Ca3Nd2PuN6 [C2/m]
functional: DFT-r2SCAN
local magnetic moment on Pu excluding 4f moments: 2.32 μB

Mg₃HgSe₄ (magnesium mercury selenide) [Pm-3m, no. 221]
functional: DFT-r2SCAN
volume per atom: 21.5 Å³/atom

RbCuHfSe₂S [Cmcm, no. 63]
functional: r2SCAN shifted to the HSE06 gap
calculated offset of the absorption onset above the band gap: 0.05 eV
E_onset (direct absorption, α = 10/μm): 2.55 eV
α_dir(589 nm): 4.0 per μm
photovoltaic efficiency limit of a 0.5 μm film from direct optical transitions: 31.2 %

KNaTe (potassium sodium telluride) [Pnma, no. 62]
functional: AMSET without the carriers' screening of phonons (r2SCAN's bands fitted to HSE06's, with spin-orbit coupling)
μ_n at 600 K from AMSET: 23 cm²/Vs
(S²σ)_max (n-type, T = 600 K, AMSET): 1.7 μW/(cm K²)
AMSET-predicted Seebeck coefficient α at 600 K for 10¹⁹ cm⁻³ electron doping: -209 μV K⁻¹
ZT at optimal n-type doping (T = 600 K, assumed κ_L): 0.09
second-best-axis μ_n at 600 K computed with AMSET: 23 cm²/Vs
inverse electron lifetime due to polar phonons in the impurity-free crystal at 600 K: 304.6 per ps

ErWC₂ (erbium tungsten carbide) [Pnma, no. 62], electrons as charge carriers
functional: r2SCAN + SOC
remark: The undoped crystal's own electrons and holes change the coefficient by 10 μV/K or more up to 10²¹ per cm³ at 300 K, up to 10²¹ at 600 K and up to 10²¹ at 900 K, and the second set's often at heavier doping and lower temperature too. Those values hang on the overlap, and on giving electrons and holes the same relaxation time. r2SCAN can close a real gap
Seebeck coefficient (1e+18 cm⁻³ doping, 300 K): -2 μV K⁻¹
Seebeck coefficient (1e+19 cm⁻³ doping, 300 K): -2 μV K⁻¹
Seebeck coefficient (1e+20 cm⁻³ doping, 300 K): -2 μV K⁻¹
Seebeck coefficient (1e+21 cm⁻³ doping, 300 K): 0 μV K⁻¹

BaHfF6 [R-3m]
functional: DFT-r2SCAN
valence-band separation E_v1 − E_v2: 0.32 eV

GaAlTe₂ (gallium aluminum telluride) [R3m, no. 160], hydrogen interstitial
functional: the study of a defect (r2SCAN+rVV10, against HSE06's band edges)
defect formation energy E_f (E_F at midgap, most favorable chemical potentials): 0.89 eV

In₃Ga₄AlSb₈ (indium gallium aluminum antimonide) [Pm, no. 6]
functional: DFT (LDA)
calculated energy gap: 0.00 eV

intermetallic Y₂Co₅Zn₅ [Pmmm, no. 47]
functional: DFT-r2SCAN
ΔE_f: -0.17 eV/atom

Rb₂Hg₃Sn₂S₈ (rubidium mercury tin sulfide) [P2₁/c, no. 14]
functional: r2SCAN+rVV10
NN Hg–S separation: 2.35 Å
NN Sn–S separation: 2.35 Å
NN Rb–S separation: 3.29 Å

YAgTe₂ (yttrium silver telluride) [P-42₁m, no. 113], silver self-interstitial
functional: DFT-HSE06
(0/+1) donor level above the valence band: 1.43 eV
(0/+1) donor level below the conduction band: 0.02 eV

Mg3HgS4 [P-43m], interstitial S
functional: DFT-HSE06
(0/+2) transition level above the valence band: 0.83 eV
(0/+2) transition level below the conduction band: 2.15 eV